{"formula": "Rb2CdHfTe4", "sg": "P-6m2", "xc": "PET-OMat-S (machine-learned potential)", "unit-cell volume (Z = 1) [Å³]": 341.6}
{"formula": "YNiSb", "sg": "F-43m", "xc": "r2SCAN meta-GGA", "volume of the unit cell (12 atoms) [Å³]": 253.7}
{"formula": "HfZrSnSe6", "sg": "P312", "xc": "rVV10", "volume of the unit cell [Å³]": 238.2, "number of formula units Z": 1, "volume per atom [Å³]": 26.47}
{"formula": "Ga4AlAs5", "sg": "I-4", "xc": "PET-MAD-S 1.6+D3(BJ) (machine-learned potential)", "conventional cell volume (20 atoms) [Å³]": 449.4}
{"formula": "Sc3AlN4", "sg": "C2/m", "xc": "revTPSS", "unit cell volume (16 atoms) [Å³]": 172.6, "volume per atom [Å³]": 10.79}
{"formula": "ZnMn2SiS5", "sg": "Cmm2", "xc": "r2SCAN+rVV10", "volume of the conventional unit cell [Å³]": 1513, "number of formula units Z": 8}
{"formula": "Pb3O4", "sg": "Pbam", "xc": "PET-OMat-S (machine-learned potential)", "unit cell volume [Å³]": 249.1, "number of atoms in the cell": 14}
{"formula": "NiBeSi", "sg": "Pnma", "xc": "r2SCAN meta-GGA", "unit cell volume (Z = 4) [Å³]": 121.4}
{"formula": "EuPdGe3", "sg": "I4mm", "xc": "SevenNet-l3i5 (machine-learned potential)", "cell volume V [Å³]": 206.8, "number of formula units Z": 2}
{"formula": "BaEuAl8", "sg": "Cmmm", "xc": "DFT (PBE)", "cell volume V [Å³]": 449.3, "number of atoms in the cell": 20}
{"formula": "Ga4As3Sb", "sg": "R3m", "xc": "MACE-MPA-0 (machine-learned potential)", "conventional cell volume (hexagonal axes) [Å³]": 603.6, "number of atoms in the cell": 24}
{"formula": "Ag8Ni", "sg": "I4/mmm", "xc": "r2SCAN+rVV10", "volume of the unit cell [Å³]": 291.0, "number of atoms in the cell": 18, "volume per atom [Å³]": 16.17}
{"formula": "XeKr", "sg": "Fm-3m", "xc": "DFT (PBE)", "volume of the conventional unit cell [Å³]": 765.7, "number of atoms in the cell": 8}
{"formula": "Hf4Mn2Fe3Co3", "sg": "C2/m", "xc": "MACE-MPA-0 (machine-learned potential)", "unit cell volume [Å³]": 337.4, "number of atoms in the cell": 24}
{"formula": "PtAu", "sg": "P6_3/mmc", "xc": "SG4", "unit cell volume [Å³]": 63.60, "number of formula units Z": 2, "volume per atom [Å³]": 15.90}
{"formula": "MgHgTe2", "sg": "C2/c", "xc": "MACE-MPA-0+D3(BJ) (machine-learned potential)", "unit cell volume [Å³]": 474.2, "number of formula units Z": 4}
{"formula": "LaWO4", "sg": "Cmmm", "xc": "DFT-LDA", "unit-cell volume (12 atoms) [Å³]": 166.8}
{"formula": "HfSiO4", "sg": "P2", "xc": "MACE-MPA-0 (machine-learned potential)", "volume of the unit cell [Å³]": 303.4, "number of atoms in the cell": 18}
{"formula": "NiPdZnGa", "sg": "P4mm", "xc": "r2SCAN meta-GGA", "unit cell volume [Å³]": 51.88, "number of formula units Z": 1, "volume per atom [Å³]": 12.97}
{"formula": "TaMoNbWN4", "sg": "Pmm2", "xc": "DFT (PBE)", "volume of the conventional unit cell [Å³]": 84.46, "number of atoms in the cell": 8}
{"formula": "ZrTi5", "sg": "P-62m", "xc": "DFT (PBEsol)", "volume of the conventional unit cell [Å³]": 105.9, "number of atoms in the cell": 6}
{"formula": "TiZrO4", "sg": "P-4m2", "xc": "SevenNet-0 (machine-learned potential)", "unit cell volume (6 atoms) [Å³]": 65.32, "volume per atom [Å³]": 10.89}
{"formula": "K2CuSb", "sg": "Cmcm", "xc": "r2SCAN meta-GGA", "volume of the conventional unit cell (16 atoms) [Å³]": 519.7}
{"formula": "CsGaBr4", "sg": "Pna2_1", "xc": "r2SCAN meta-GGA", "unit cell volume (24 atoms) [Å³]": 938.2}